[DFT-r2SCAN] Y₂PSe [#141]: permittivity at 633 nm (ε1) = 1.8, permittivity at 633 nm (ε2) = 1.0
[DFT-r2SCAN] Zr₅TaRu₄ [#123]: permittivity at 633 nm (ε1) = 2.0, permittivity at 633 nm (ε2) = 24